DFT results

Crystal	Symmetry	Functional	Splitting of the top two valence bands [eV]
CsCdInBr6	P312	r2SCAN+rVV10	0.00
La$_4$MgTe$_7$	Cm, no. 8	r2SCAN+rVV10	0.23
C$_{17}$H$_{15}$BrO$_4$	P$\bar{1}$, no. 2	r2SCAN+rVV10	0.04
YRhO3	C2/c	r²SCAN	0.01
RbBaYCl$_6$	P$\bar{3}$1c, no. 163	r2SCAN+rVV10	0.00
C$_4$H$_{12}$CaO$_{10}$	P$\bar{1}$, no. 2	r2SCAN+rVV10	0.03
SrPbGa$_4$O$_8$	Imm2, no. 44	r²SCAN	0.06
CsCdScF$_6$	Imma, no. 74	r²SCAN	0.38
Sn2TeI2	R-3m	r2SCAN+rVV10	1.43
CsDySnBr$_6$	P312, no. 149	r2SCAN+rVV10	1.20
KNdS2	R-3m	r2SCAN+rVV10	0.00
Ag$_3$TeSe$_3$Cl	R3m, no. 160	r2SCAN+rVV10	0.44
β-SeO2	Pmc21	r2SCAN+rVV10	0.17
C$_8$H$_{14}$ClNO	P2$_1$, no. 4	r2SCAN+rVV10	0.35
C$_{11}$H$_{16}$Cl$_3$N$_5$Pd	P$\bar{1}$, no. 2	r2SCAN+rVV10	0.00
strontium magnesium fluoride (SrMgF$_4$)	Cmc2$_1$, no. 36	r²SCAN	0.00